DFT results

Crystal; Symmetry; Method; Total magnetic moment [μB per formula unit]
ZnBe2Se2S; Imm2; r2SCAN; 0.00